formula & symmetry & case & functional & remark & result \\
\hline
hexagonal TiReSi & P$\bar{6}$2m, No. 189 & - & r2SCAN & - & Ti 3d contribution to N(E$_F$) in states per eV per Ti atom 0.26; Re 5d contribution to N(E$_F$) in states per eV per Re atom 0.27; Si 3p contribution to N(E$_F$) in states per eV per Si atom 0.054 \\
trigonal AgBi$_2$ & P$\bar{3}$m1, No. 164 & lattice parameters set to HgBi$_2$ values & PBEsol+D3 & doubtful & avg. Fermi velocity v$_F$ 7.826 10⁵ m/s \\
(100)-oriented tetragonal Ta$_2$Co surface & I4/mcm, No. 140 & film 12.1 angstroms in thickness & PBEsol & - & D(E) averaged from about 0.2 eV below to about 0.2 eV above E$_F$ 1.015 states/eV per atom \\
zinc-blende ZnTe & - & tellurium-vacancy-assisted migration of tellurium-site chlorine, q=+3 & RPA+ on r²SCAN's orbitals & The guest and the vacancy have formal charges of one sign, so they may repel, and be kept together only by the definition; The lowest form's or the saddle's largest moves, in the smaller cell and then in HSE06, add up to over 0.8 Å, so HSE06's value is less sure; this method missed its lab check & 3D migration barrier 1.33 eV \\
MgMoN2 & P63/mmc & +2% uniaxial strain along [0001], other dimensions held & r2SCAN & - & softest optical mode frequency at q = 0 (negative if unstable) 115.8 1/cm; average high-frequency dielectric constant 11.07; static refractive index n(0) averaged over directions 3.327 \\
cubic MoGa$_6$ & Fm$\bar{3}$m, No. 225 & - & SCAN+rVV10 & - & formation energy per atom 0.1 eV atom⁻¹ \\
orthorhombic Sr$_2$Mg$_2$In$_3$ & Cmcm, No. 63 & - & r2SCAN & - & ε′(633 nm) 1.5; imaginary part of the dielectric function at 633 nm 29 \\
orthorhombic Ta$_5$Ru$_6$Cu & Immm, No. 71 & - & r2SCAN & - & interband part of Im ε(ω) at a photon energy of 3 eV 30; interband part of Im ε(ω) at a photon energy of 5 eV 16 \\
cubic YScNiRu & F$\bar{4}$3m, No. 216 & - & r2SCAN & - & ε′(633 nm) -2.9; imaginary part of the dielectric function at 633 nm 12 \\
a-Zr$_{13.5}$La$_{12.3}$Mg$_{9.5}$Hf$_{4.4}$O$_{53}$N$_{7.2}$ & - & - & r²SCAN+rVV10 & a learned potential made the glass & volumetric mass density 5.829 g/cm3; Young's modulus 114.363 GPa; average number of nearest neighbors per cation 5.959; average bond distance 2.240 Å; formation energy per atom (E$_{form}$) -3.280 eV atom⁻¹ \\
HgMn4Te4 & I4/mmm & - & HSE06 & - & calculated E$_g$ 1.8 eV \\
(100)-oriented tetragonal YbAg$_2$Si$_2$ surface & I4/mmm, No. 139 & film 4.1 angstroms in thickness & r2SCAN & - & vacuum work function 4.0 eV \\
θ-Al$_2$O$_3$ & - & hafnium-on-aluminum substitution next to a hafnium-on-aluminum substitution & PBE0 & the host may rearrange around Hf_Al–Hf_Al(-1) & E$_b$ (positive if bound) for Hf$_{Al}$′ + Hf$_{Al}^{×}$ -> (Hf$_{Al}$–Hf$_{Al}$)′ 0.93 eV \\
chalcopyrite-type LiPN$_2$ & - & - & r2SCAN & - & effective mass of holes in the a–b plane 1.5 m_0; m$_h$* along c 1.1 m_0 \\
rhombohedral Ba$_{13}$Y$_6$F$_{43}$ & R3, No. 146 & - & r2SCAN & - & mean atomic volume 16 Å^3/atom \\
cubic CuGaC$_4$P$_4$ & P$\bar{4}$3m, No. 215 & - & r2SCAN & - & low-frequency dielectric constant 4 \\